{"compound": "LaRh2GeN", "space_group": "Cmcm, orthorhombic", "method": "r²SCAN", "energy above hull (E_hull) [meV per atom]": 74, "cohesive energy [eV/atom]": 5.54, "total DOS at the Fermi energy [per eV per atom]": 0.71, "bare Sommerfeld coefficient [mJ/(mol K²)]": 8.35, "D_calc [g/cm3]": 8.82}
{"compound": "Ca2Rh2In3", "space_group": "C2/m", "method": "r²SCAN", "energy above hull (E_hull) [meV per atom]": 4, "cohesive energy [eV/atom]": 3.80, "total DOS at the Fermi energy [per eV per atom]": 0.42, "bare Sommerfeld coefficient [mJ/(mol K²)]": 6.86, "D_calc [g/cm3]": 6.72}
{"compound": "Cu3In", "space_group": "Pmmn, orthorhombic", "method": "r²SCAN", "energy above hull (E_hull) [meV per atom]": 24, "cohesive energy [eV/atom]": 3.53, "total DOS at the Fermi energy [per eV per atom]": 0.30, "bare Sommerfeld coefficient [mJ/(mol K²)]": 2.84, "D_calc [g/cm3]": 9.16}
{"compound": "CaPt6B3", "space_group": "Cm, monoclinic", "method": "r²SCAN", "energy above hull (E_hull) [meV per atom]": 100, "cohesive energy [eV/atom]": 5.96, "total DOS at the Fermi energy [per eV per atom]": 0.29, "bare Sommerfeld coefficient [mJ/(mol K²)]": 6.9, "D_calc [g/cm3]": 14.49, "heat of formation with spin-orbit effects included [eV/atom]": -0.446}
{"compound": "Ba4NiGa3", "space_group": "Pmm2", "method": "r²SCAN", "energy above hull (E_hull) [meV per atom]": 62, "cohesive energy [eV/atom]": 2.99, "total DOS at the Fermi energy [per eV per atom]": 0.73, "bare Sommerfeld coefficient [mJ/(mol K²)]": 13.76, "D_calc [g/cm3]": 5.14}
{"compound": "IrPtSb4", "space_group": "P2_1/c, monoclinic", "method": "r²SCAN", "energy above hull (E_hull) [meV per atom]": 59, "cohesive energy [eV/atom]": 4.25, "total DOS at the Fermi energy [per eV per atom]": 0.58, "bare Sommerfeld coefficient [mJ/(mol K²)]": 8.16, "D_calc [g/cm3]": 10.69, "heat of formation with spin-orbit effects included [eV/atom]": -0.413}
{"compound": "BaAu4Sn", "space_group": "Cmcm", "method": "r²SCAN", "energy above hull (E_hull) [meV per atom]": 88, "cohesive energy [eV/atom]": 3.59, "total DOS at the Fermi energy [per eV per atom]": 0.20, "bare Sommerfeld coefficient [mJ/(mol K²)]": 2.88, "D_calc [g/cm3]": 11.35, "heat of formation with spin-orbit effects included [eV/atom]": -0.405}
{"compound": "AuTi3N2", "space_group": "P6_3/mmc, hexagonal", "method": "r²SCAN", "energy above hull (E_hull) [meV per atom]": 45, "cohesive energy [eV/atom]": 5.96, "total DOS at the Fermi energy [per eV per atom]": 0.64, "bare Sommerfeld coefficient [mJ/(mol K²)]": 9.00, "D_calc [g/cm3]": 8.44, "heat of formation with spin-orbit effects included [eV/atom]": -1.460}